Crystal  Space group  Case  Functional  Remark  Result
Au₂TeSe₂  C2/m  -  r2SCAN+rVV10  -  ratio of the second-greatest to the greatest of the three principal plasma energies 0.96; share of sunlight that a flat surface absorbs 39 %; transmittance of daylight through a film 200 nm thick 0.00 %; plasmonic quality −ε1/ε2 at 555 nm 0.35; reflectance at 555 nm 58 %; contrast of the reflectance between polarisations at 555 nm 34 points
Ga₂Na₂GeS₆  Fdd2  -  r²SCAN  -  elastic constant (C44) 2.5 GPa; elastic constant (C55) 17.3 GPa; elastic constant (C66) 11.7 GPa
RhZnF₅  C2/c  -  r²SCAN  -  strongest infrared line 574 cm-1; strongest infrared line's intensity 578 km/mol; total infrared intensity 1861 km/mol; highest polar longitudinal frequency 676 cm-1
fluorite-type Sn₂Pt  Fm3̄m  (110) surface plane, half a plane of Sn2Pt termination above Sn2Pt  r²SCAN  -  tensile surface stress averaged over directions 1.6 N/m
IrCoRu₂Mo₂Si₆  Fmm2  [010]–[001] shear strain: +1.2%  HSE  -  theoretical band gap 0.00 eV
Ta₂MnSe₄  C2/m  -  r²SCAN  -  rms displacement at 298 K (Mn, a) 0.111 Å; rms displacement at 298 K (Mn, b) 0.123 Å; rms displacement at 298 K (Mn, c) 0.104 Å; rms displacement at 298 K (Ta, a) 0.069 Å; rms displacement at 298 K (Ta, b) 0.073 Å; rms displacement at 298 K (Ta, c) 0.065 Å
Ni₂GaO₅B  Pbam  -  r2SCAN+U  -  density 5.53 g/cm³; energy above competing phases -22 meV/atom
NiFe₃  Immm  -  r²SCAN  -  resistivity times mean free path along worst axis 8.77 ×10⁻¹⁶ Ω m²; spin polarisation of current 62 %
MgAgSb  F-43m  -  PET-OMAD-S (machine-learned potential)  -  bulk modulus 62 GPa
InRu₂Gd₂  Immm  -  r²SCAN  -  bulk modulus 103 GPa
MoNbS₄  -  2D form  HSEsol  -  theoretical band gap 0.00 eV
La₃SrSbSe₄  C2/c  -  r²SCAN  -  volume 30.5 Å³/atom
MnZn₂Br₈  C2/m  -  r2SCAN+U+rVV10  -  electron mass (at 7° from the normal to the bc plane) 2.8 m_e; electron mass (along b) 3.6 m_e; electron mass (at 7° from c) 5.8 m_e
ε-Ti₂N  -  (110) surface plane, 3.5 Å thin film  r²SCAN  -  surface energy 2.57 J/m2
RuNbZrC  P6̄m2  (112̄0) surface plane, 4.7 Å thin film  HSE  -  density of states within about 0.2 eV of the Fermi level 0.529 states/eV per atom
amorphous Ga2O3  -  Al on Ga's site, mean over sites  HSE  this method missed its lab check; a learned potential made the glass; only 3 of 6 sites gave a value  vertical level above valence band (charge +1 to 0) 2.09 eV; vertical level below conduction band (charge +1 to 0) 1.70 eV